Simulation summary

formula	symmetry	case	theory	remark	result
Sn<sub>3</sub>GeO<sub>8</sub>	Immm, No. 71	Vac<sub>Sn</sub>, site 4f at 0.25 0.5 0	r2SCAN with HSE06 band edges	-	transition level ε(0/1−) measured from the VBM 1.85 eV; transition level ε(0/1−) measured down from the CBM 1.02 eV
TmOI	P4/nmm	interstitial H	HSE06	4f levels left out	transition level ε(1+/1−) measured from the VBM 2.20 eV; transition level ε(1+/1−) measured down from the CBM 2.07 eV
sodalite-type Mg<sub>4</sub>P<sub>6</sub>N<sub>12</sub>S	-	Vac<sub>Mg</sub>	HSE06	-	transition level ε(1−/2−) measured from the VBM 1.88 eV; transition level ε(1−/2−) measured down from the CBM 4.47 eV
yavapaiite-type BaHf(PO<sub>4</sub>)<sub>2</sub>	-	K<sub>Ba</sub>	r2SCAN with HSE06 band edges	further charges may be stable	transition level ε(0/1−) measured from the VBM 1.67 eV; transition level ε(0/1−) measured down from the CBM 5.15 eV
amorphous Al2O3	-	Ga on Al's site, mean over sites	HSE06	this method failed its lab check; a learned potential made the glass	transition level ε(1+/0) measured from the VBM 0.48 eV; transition level ε(1+/0) measured down from the CBM 4.99 eV; transition level ε(1−/2−) measured from the VBM 4.19 eV; transition level ε(1−/2−) measured down from the CBM 1.27 eV; transition level ε(0/2−) measured from the VBM 4.89 eV; transition level ε(0/2−) measured down from the CBM 0.57 eV
herzenbergite (tin monosulfide)	-	Li<sub>Sn</sub>	HSE06	-	transition level ε(0/1−) measured from the VBM 0.00 eV; transition level ε(0/1−) measured down from the CBM 1.18 eV
CdZn<sub>3</sub>Se<sub>4</sub>	P-43m, No. 215	Vac<sub>Se</sub>	HSE06	-	transition level ε(2+/0) measured from the VBM 1.34 eV; transition level ε(2+/0) measured down from the CBM 0.76 eV
Ca<sub>4</sub>Nb<sub>2</sub>O<sub>9</sub>	P2<sub>1</sub>/c, No. 14	Nb<sub>Ca</sub>, site 2d at 0.5 0 0.5	HSE06	-	transition level ε(3+/2+) measured from the VBM 3.98 eV; transition level ε(3+/2+) measured down from the CBM 0.97 eV; transition level ε(2+/1+) measured from the VBM 4.42 eV; transition level ε(2+/1+) measured down from the CBM 0.53 eV; transition level ε(1+/0) measured from the VBM 4.45 eV; transition level ε(1+/0) measured down from the CBM 0.50 eV
YF3	P-3c1	interstitial Y	r2SCAN with HSE06 band edges	-	transition level ε(0/1−) measured from the VBM 8.47 eV; transition level ε(0/1−) measured down from the CBM 1.55 eV
lutetium tantalate (LuTaO<sub>4</sub>)	I4<sub>1</sub>/a, No. 88	O<sub>i</sub>	r2SCAN with HSE06 band edges	further charges may be stable	transition level ε(2+/1+) measured from the VBM 0.79 eV; transition level ε(2+/1+) measured down from the CBM 5.22 eV; transition level ε(1+/0) measured from the VBM 0.87 eV; transition level ε(1+/0) measured down from the CBM 5.14 eV; transition level ε(0/2−) measured from the VBM 2.42 eV; transition level ε(0/2−) measured down from the CBM 3.59 eV
hawleyite (cadmium sulfide)	-	Li<sub>Cd</sub>	DD-RSH-CAM	-	transition level ε(1+/1−) measured from the VBM 0.84 eV; transition level ε(1+/1−) measured down from the CBM 1.85 eV
Al<sub>4</sub>C<sub>2</sub>SeS	I-4, No. 82	Vac<sub>C</sub>, site 2a at 0 0 0	HSE06	further charges may be stable	transition level ε(2+/1+) measured from the VBM 1.18 eV; transition level ε(2+/1+) measured down from the CBM 1.11 eV; transition level ε(1+/0) measured from the VBM 1.46 eV; transition level ε(1+/0) measured down from the CBM 0.83 eV